DFT results

DFT (r2SCAN) gives ZrO2 in C2/m an electrons per atom (filled shells, Zr 4d) of 1.7, a band centre from the valence band top (filled shells, Zr 4d) of -2.82 eV, an electrons per atom (filled shells, O 2p) of 4.9 and a band centre from the valence band top (filled shells, O 2p) of -1.84 eV.
DFT (r2SCAN) gives Ti2NbZn3 in P4/mmm an electrons per atom (filled shells, Ti 3d) of 3.2, a band centre from the Fermi level (filled shells, Ti 3d) of -1.47 eV, an electrons per atom (filled shells, Nb 4d) of 4.7, a band centre from the Fermi level (filled shells, Nb 4d) of -1.93 eV, an electrons per atom (filled shells, Zn 3d) of 9.9 and a band centre from the Fermi level (filled shells, Zn 3d) of -7.24 eV.
DFT (r2SCAN) gives Ta4C2AsP in P-6m2, #187 an electrons per atom (filled shells, Ta 5d) of 4.0, a band centre from the Fermi level (filled shells, Ta 5d) of -4.31 eV, an electrons per atom (filled shells, C 2p) of 3.3, a band centre from the Fermi level (filled shells, C 2p) of -5.41 eV, an electrons per atom (filled shells, As 4s) of 1.5 and a band centre from the Fermi level (filled shells, As 4s) of -12.45 eV.
DFT (r2SCAN) predicts that HfTiP2 in P6_3mc, #186 has an electrons per atom (filled shells, Hf 5d) of 3.2, an electrons per atom (filled shells, Ti 3d) of 2.9, a band centre from the Fermi level (filled shells, Ti 3d) of -2.72 eV, an electrons per atom (filled shells, P 3p) of 3.8 and a band centre from the Fermi level (filled shells, P 3p) of -4.00 eV.
r2SCAN+rVV10 predicts that C9H4OF4 in P1, #1 has an electrons per atom (filled shells, F 2p) of 5.2 and a band centre from the valence band top (filled shells, F 2p) of -6.23 eV.
DFT (r2SCAN) gives FePd5Zn4 in P4/mmm an electrons per atom (filled shells, Fe 3d) of 6.5, a band centre from the Fermi level (filled shells, Fe 3d) of -3.75 eV, an electrons per atom (filled shells, Pd 4d) of 9.5, a band centre from the Fermi level (filled shells, Pd 4d) of -3.42 eV, an electrons per atom (filled shells, Zn 3d) of 10 and a band centre from the Fermi level (filled shells, Zn 3d) of -7.51 eV.
DFT (r2SCAN) gives ScAgZn4 in P6/mmm, #191 an electrons per atom (filled shells, Sc 3d) of 2.4, a band centre from the Fermi level (filled shells, Sc 3d) of -1.75 eV, an electrons per atom (filled shells, Ag 4d) of 9.8, a band centre from the Fermi level (filled shells, Ag 4d) of -5.22 eV, an electrons per atom (filled shells, Zn 3d) of 10 and a band centre from the Fermi level (filled shells, Zn 3d) of -7.57 eV.
DFT (r2SCAN) predicts that Zr6RuN in P-1, #2 has an electrons per atom (filled shells, Zr 4d) of 2.9, a band centre from the Fermi level (filled shells, Zr 4d) of -1.78 eV, an electrons per atom (filled shells, Ru 4d) of 7.4, a band centre from the Fermi level (filled shells, Ru 4d) of -2.53 eV, an electrons per atom (filled shells, N 2p) of 4.1 and a band centre from the Fermi level (filled shells, N 2p) of -4.87 eV.
r2SCAN+U gives Li6Mn5Fe(BO3)6 in Pm, #6 an electrons per atom (filled shells, Mn 3d) of 5.2, a band centre from the valence band top (filled shells, Mn 3d) of -2.80 eV, an electrons per atom (filled shells, Fe 3d) of 6.2, a band centre from the valence band top (filled shells, Fe 3d) of -3.39 eV, an electrons per atom (filled shells, B 2p) of 1.1 and a band centre from the valence band top (filled shells, B 2p) of -6.04 eV.
DFT (r2SCAN) gives VCrFeGe in F-43m, #216 an electrons per atom (filled shells, Ge 4s) of 1.3, a band centre from the Fermi level (filled shells, Ge 4s) of -10.47 eV, an electrons per atom (filled shells, Ge 4p) of 3.1 and a band centre from the Fermi level (filled shells, Ge 4p) of -4.79 eV.
DFT (r2SCAN) predicts that BaRhPd2Ga4 in R-3m, #166 has an electrons per atom (filled shells, Ba 5p) of 5.9, a band centre from the Fermi level (filled shells, Ba 5p) of -13.65 eV, an electrons per atom (filled shells, Rh 4d) of 8.4, a band centre from the Fermi level (filled shells, Rh 4d) of -2.76 eV, an electrons per atom (filled shells, Pd 4d) of 9.3 and a band centre from the Fermi level (filled shells, Pd 4d) of -3.58 eV.
DFT (r2SCAN) predicts that Na2TlInF6 in R3, #146 has an electrons per atom (filled shells, In 5p) of 0.6, a band centre from the valence band top (filled shells, In 5p) of -3.56 eV, an electrons per atom (filled shells, F 2p) of 5.6 and a band centre from the valence band top (filled shells, F 2p) of -2.56 eV.
r2SCAN+U predicts that CoMnRuO6 in P42nm has an electrons per atom (filled shells, Co 3d) of 7.1, a band centre from the Fermi level (filled shells, Co 3d) of -3.10 eV, an electrons per atom (filled shells, Mn 3d) of 4.8, a band centre from the Fermi level (filled shells, Mn 3d) of -4.85 eV, an electrons per atom (filled shells, Ru 4d) of 5.7 and a band centre from the Fermi level (filled shells, Ru 4d) of -4.00 eV.
r2SCAN+rVV10 predicts that Ca2Sc3Bi4 in P21/c has an electrons per atom (filled shells, Sc 3d) of 1.8, a band centre from the Fermi level (filled shells, Sc 3d) of -2.16 eV, an electrons per atom (filled shells, Bi 6s) of 1.7, a band centre from the Fermi level (filled shells, Bi 6s) of -11.41 eV, an electrons per atom (filled shells, Bi 6p) of 4.3 and a band centre from the Fermi level (filled shells, Bi 6p) of -2.95 eV.
r2SCAN+rVV10 gives C12H18Cl2N2O2 in P-1, #2 an electrons per atom (filled shells, N 2p) of 2.9, a band centre from the valence band top (filled shells, N 2p) of -6.29 eV, an electrons per atom (filled shells, Cl 3p) of 5.7 and a band centre from the valence band top (filled shells, Cl 3p) of -0.25 eV.
DFT (r2SCAN) gives Ni2Rh2Zn in C2/m an electrons per atom (filled shells, Ni 3d) of 8.8, a band centre from the Fermi level (filled shells, Ni 3d) of -2.04 eV, an electrons per atom (filled shells, Rh 4d) of 8.4, a band centre from the Fermi level (filled shells, Rh 4d) of -2.80 eV, an electrons per atom (filled shells, Zn 3d) of 10 and a band centre from the Fermi level (filled shells, Zn 3d) of -7.23 eV.